When trigonal SrRhIrO6 in P312, trigonal is calculated with DFT-r2SCAN, the shear modulus of elasticity is 40.0 GPa, the elastic modulus is 106 GPa, the Poisson coefficient is 0.33, the crystal density is 6.35 g/cc, the modulus of hydrostatic compression is 93.4 GPa and the elastic anisotropy (universal index) is 0.82. We ran DFT-PBEsol on Heusler HfCu2Al in Fm-3m, cubic and found that its heat of formation is -0.35 eV atom⁻¹. We ran DFT-r2SCAN on Cu2CoGeSe4 in I-42m and found that its energy above the convex hull is 12 meV/atom, its cohesive energy Ec is 3.63 eV atom⁻¹ and its crystal density is 5.59 g/cc. When it is measured, the density is 5.55 g/cm³ (tetragonal). We ran DFT-r2SCAN on orthorhombic rubidium ruthenate in Pnma, orthorhombic (remark: elastically unstable) and found that its elastic constant C44 is -1.6 GPa, its elastic constant C55 is 14.1 GPa and its elastic constant C66 is 11.0 GPa. We ran DFT-r2SCAN on monoclinic Ta2Pd6Pt in C2/m, monoclinic and found that its unscreened plasma energy of the conduction electrons is 3.41 eV, its minimum unscreened ħω_p over polarizations is 2.94 eV, its lowest-energy plasmon is 9.61 eV, its total solar absorptance of an opaque surface is 41 %, its visible light transmission (VLT) through a 10 nm film is 18 % and its energy width ΔE of the hyperbolic window is 0.00 eV. We ran DFT-r2SCAN on tetragonal La2MgIr4As3 in P-4m2, tetragonal and found that its heat of formation is -0.85 eV atom⁻¹. When monoclinic AsSb in P21/m, monoclinic is calculated with HSE06+D3(BJ), the density of electronic states g(E) within roughly 0.2 eV on either side of the Fermi level is 0.122 states/eV per atom. We ran DFT-r2SCAN on orthorhombic Cs2RbSiF7 in Cmmm, orthorhombic and found that its heat of formation is -3.33 eV atom⁻¹.